First-principles data

C28H20CuN6O8S2 in P-1 / r²SCAN+rVV10 / ΔE_hull 314 meV atom⁻¹ / cohesive energy per atom 5.15 eV/atom / density ρ 1.66 g/cm3
LaBi7Ti6O24 in P1 / r²SCAN / ΔE_hull 0.0 meV atom⁻¹ / cohesive energy per atom 5.53 eV/atom / density ρ 7.69 g/cm3 / E_form (SOC) -2.379 eV/atom
RhSBr in C2/m / r²SCAN+rVV10 / ΔE_hull 27 meV atom⁻¹ / cohesive energy per atom 4.04 eV/atom / density ρ 5.61 g/cm3
Ra2SrPuO6 in P2_1/c / r²SCAN+U / ΔE_hull 0.0 meV atom⁻¹ / density ρ 8.23 g/cm3
SrZn2P2 in I4/mmm / r²SCAN / ΔE_hull 87 meV atom⁻¹ / cohesive energy per atom 3.05 eV/atom / density ρ 4.65 g/cm3
CsAgOsCl6 in C2 / r²SCAN+rVV10 / ΔE_hull 81 meV atom⁻¹ / cohesive energy per atom 3.31 eV/atom / density ρ 3.77 g/cm3 / E_form (SOC) -1.045 eV/atom
CuS2O5 in C2/c / r²SCAN+rVV10 / ΔE_hull 101 meV atom⁻¹ / cohesive energy per atom 4.12 eV/atom / density ρ 3.20 g/cm3
RbRa2Ni2F9 in R3m / r²SCAN+U / ΔE_hull 0.0 meV atom⁻¹ / density ρ 6.47 g/cm3 / E_form (SOC) -3.209 eV/atom
ZnGa2Te2S2 in C2 / r²SCAN+rVV10 / ΔE_hull 50 meV atom⁻¹ / cohesive energy per atom 3.32 eV/atom / density ρ 4.89 g/cm3 / E_form (SOC) -0.616 eV/atom
LaRhSe3 in Pnma / r²SCAN / ΔE_hull 4 meV atom⁻¹ / cohesive energy per atom 4.82 eV/atom / density ρ 7.13 g/cm3
CsFeSbCl6 in C2 / r²SCAN+U+rVV10 / ΔE_hull 66 meV atom⁻¹ / density ρ 2.92 g/cm3 / E_form (SOC) -1.343 eV/atom
MgSbAsO6 in P-31c / r²SCAN / ΔE_hull 51 meV atom⁻¹ / cohesive energy per atom 4.50 eV/atom / density ρ 5.42 g/cm3 / E_form (SOC) -1.806 eV/atom
Ag(NH3)I in P21/m / r²SCAN+rVV10 / ΔE_hull 41 meV atom⁻¹ / cohesive energy per atom 3.10 eV/atom / density ρ 4.52 g/cm3 / E_form (SOC) -0.353 eV/atom
Cs2CoNpO6 in I4/mmm / r²SCAN+U / ΔE_hull 134 meV atom⁻¹ / density ρ 6.23 g/cm3 / E_form (SOC) -2.160 eV/atom
BaSr2VF8 in P2/m / r²SCAN+U / ΔE_hull 83 meV atom⁻¹ / density ρ 4.48 g/cm3
Sr3AlHO4 in I4/mcm / r²SCAN / ΔE_hull 0.0 meV atom⁻¹ / cohesive energy per atom 5.28 eV/atom / density ρ 4.65 g/cm3
Ba3Ga2N4 in C2/c / r²SCAN / ΔE_hull 65 meV atom⁻¹ / cohesive energy per atom 4.09 eV/atom / density ρ 6.24 g/cm3; vs measured: Ba3Ga2N4 (orthorhombic, Pnna): density 6.148 g/cm³ (calculated from X-ray cell)
Ho(OH)3 in P6_3/m / r²SCAN (remark: 4f levels left out) / ΔE_hull 0.0 meV atom⁻¹ / density ρ 6.09 g/cm3; vs measured: density 6.02 g/cm³
Rb2UBr5 in Pnma / r²SCAN+U / ΔE_hull 0.0 meV atom⁻¹ / density ρ 4.75 g/cm3
C22H32N8O10PtS4 in P-1 / r²SCAN+rVV10 / ΔE_hull 202 meV atom⁻¹ / cohesive energy per atom 4.62 eV/atom / density ρ 2.00 g/cm3 / E_form (SOC) -0.341 eV/atom
GaTiI4 in C2/m / r²SCAN+U+rVV10 / ΔE_hull 51 meV atom⁻¹ / density ρ 4.83 g/cm3 / E_form (SOC) -0.693 eV/atom
MnInMoF6 in P-31c / r²SCAN+U / ΔE_hull 65 meV atom⁻¹ / density ρ 3.95 g/cm3
C16H16BrNO in P2_1 / r²SCAN+rVV10 / ΔE_hull 180 meV atom⁻¹ / cohesive energy per atom 4.96 eV/atom / density ρ 1.57 g/cm3
LiGdOSe in P4/nmm / r²SCAN / ΔE_hull 9 meV atom⁻¹ / cohesive energy per atom 5.35 eV/atom / density ρ 6.21 g/cm3
CaPdPt2O6 in Cmmm / r²SCAN / ΔE_hull 0.0 meV atom⁻¹ / cohesive energy per atom 4.71 eV/atom / density ρ 8.89 g/cm3 / E_form (SOC) -1.269 eV/atom
Li2Mn(CO3)(PO4) in P2_1/m / r²SCAN+U / ΔE_hull 28 meV atom⁻¹ / density ρ 2.79 g/cm3
Ac2CdRuO6 in P21/c / r²SCAN / ΔE_hull 0.0 meV atom⁻¹ / cohesive energy per atom 5.63 eV/atom / density ρ 8.90 g/cm3 / E_form (SOC) -2.483 eV/atom
Cs2MgH4 in I4/mmm / r²SCAN / ΔE_hull 6 meV atom⁻¹ / cohesive energy per atom 2.10 eV/atom / density ρ 3.57 g/cm3
ZrSnSeS3 in Pmn2_1 / r²SCAN+rVV10 / ΔE_hull 79 meV atom⁻¹ / cohesive energy per atom 4.62 eV/atom / density ρ 4.41 g/cm3 / E_form (SOC) -1.057 eV/atom
Li2PuGeSe4 in P2/m / r²SCAN / ΔE_hull 91 meV atom⁻¹ / cohesive energy per atom 3.72 eV/atom / density ρ 5.93 g/cm3 / E_form (SOC) -1.175 eV/atom
K3Cr(CO3)(PO4) in P2_1/m / r²SCAN+U / ΔE_hull 66 meV atom⁻¹ / density ρ 2.92 g/cm3
Rb2IrAgH6 in P-3m1 / r²SCAN / ΔE_hull 14 meV atom⁻¹ / cohesive energy per atom 2.89 eV/atom / density ρ 4.81 g/cm3 / E_form (SOC) -0.337 eV/atom